At the r²SCAN level, Li4CrU3S8 (C2/m) shows a hull distance of 50 meV atom⁻¹, a crystal binding energy relative to isolated atoms of 4.72 eV per atom, a density of states at the Fermi level of 0.19 per eV per atom, a bare Sommerfeld coefficient of 7.2 mJ/(mol K²), a ρ of 5.37 g cm⁻³ and a formation energy with SOC of -1.602 eV per atom.

At the PBEsol+DMFT level, Sr<sub>2</sub>IrRhO<sub>8</sub> (C2, no. 5) shows a Sommerfeld coefficient γ of 13.72 mJ/(mol K²).